DFT results

Within r²SCAN+rVV10, ZrHTeCl (R3m) is found to have a m_e* of 0.95 m0.
Valence-band holes in tetragonal ordered Ga0.5Al0.5Sb (P-4m2) was studied in r²SCAN + SOC (remark: The undoped crystal's own electrons and holes change the coefficient by 10 μV/K or more up to 10¹⁸ per cm³ at 600 K and up to 10¹⁹ at 900 K, and the second set's often at heavier doping and lower temperature too. Those values hang on the gap, and on giving electrons and holes the same relaxation time. r2SCAN usually makes a gap too narrow. HSE06 gives these bands a gap of 0.86 eV), where its S at carrier concentration 1e+18 cm⁻³ and T = 900 K equals 66 μV K⁻¹, its S at carrier concentration 1e+19 cm⁻³ and T = 900 K equals 359 μV K⁻¹, its S at carrier concentration 1e+20 cm⁻³ and T = 900 K equals 198 μV K⁻¹ and its S at carrier concentration 1e+21 cm⁻³ and T = 900 K equals 82 μV K⁻¹.
Within r2SCAN meta-GGA, tetragonal SrFeZnGa2 (P4/mmm) is found to have a net magnetic moment μ of 0.00 Bohr magnetons per atom.
Within r²SCAN+rVV10 and r²SCAN, cubic ordered Mg0.75Cd0.25Se (P-43m) is found to have an electron Fröhlich parameter α_e of 0.666, an electron polaron binding energy of 24 meV, a polaron-renormalized electron effective mass of 0.22 m0, a hole Fröhlich coupling constant of 1.70, a stabilisation energy of the hole polaron of 61 meV and a h⁺ polaron eff. mass of 1.8 m0.
Ru(0001) on a BeO(10−10) substrate was studied in r²SCAN+rVV10, where its interface spacing equals 2.37 angstrom.
Within r²SCAN with HSE06 band edges, a Zr antisite on the Sr site in triclinic SrZr(PO4)2 (P-1) (remark: further charges may be stable) is found to have a N_unpaired (q = +2) of 0.00 and a N_unpaired (q = +1) of 1.
Within r²SCAN shifted to the HSE06 gap + SOC, orthorhombic NaLi2I2Br (Cmc2_1) is found to have a refractive index for 589 nm light polarised parallel to the a-axis of 1.75, a refractive index n_b at 589 nm of 1.76 and an index of refraction along c at a wavelength of 589 nm of 1.76.
N on C's site in C (Fd-3m) was studied in r2SCAN meta-GGA, where its (+/0) donor level above the valence band equals 2.80 eV and its (0/-) acceptor level above the valence band equals 4.04 eV. Experimentally, C (diamond, Fd-3m) has a defect level below the conduction band of 1.7 eV (for N, donor).
orthorhombic BaCuTe2O7 (Ama2) was studied in r2SCAN meta-GGA, where its net magnetic moment μ equals 0.00 Bohr magnetons per atom.
Within r2SCAN meta-GGA, RbAgPdF5 (Imma) is found to have a mean net atomic charge of Rb from Bader analysis of 0.93 e, a mean net atomic charge of Ag from Bader analysis of 1.15 e, a mean net atomic charge of Pd from Bader analysis of 1.22 e and a mean net atomic charge of F from Bader analysis of -0.66 e.
tetrataenite (FeNi) was studied in r²SCAN + SOC, where its spin-only saturation magnetization μ₀M_s equals 1.84 T. In the lab, FeNi (Fm-3m) shows a saturation magnetisation of 1.6 T (nominal composition, typical value).
hexagonal Dy5Ge3C (P6_3/mcm) was studied in r2SCAN meta-GGA, where its formation enthalpy equals -0.87 eV atom⁻¹.
SrGa3 (P63/mmc) was studied in r2SCAN meta-GGA, where its 400–700 nm absorption cross section per volume of a sphere in water in the small-particle limit equals 12 μm²/μm³ and its 700–1350 nm absorption cross section per volume of a sphere in water in the small-particle limit equals 5.9 μm²/μm³.
RuPd2Al3 (P4/mmm) was studied in HSE06 hybrid DFT, where its computed bandgap energy equals 0.00 eV.
LiNbF6 (R-3) was studied in r2SCAN meta-GGA, where its modulus of rigidity equals 18.6 GPa, its modulus of elasticity equals 37.2 GPa, its Poisson's ratio (μ) equals 0.00, its mass per unit volume equals 3.34 g cm⁻³, its bulk modulus (K) equals 9.5 GPa and its Ranganathan–Ostoja-Starzewski anisotropy index equals 1.9.
Within HSE06 hybrid DFT, cubic Ba2BiFeO6 (Fm-3m) is found to have a max. abs. magnetic moment per Fe atom (within atomic spheres) of 3.99 μ_B.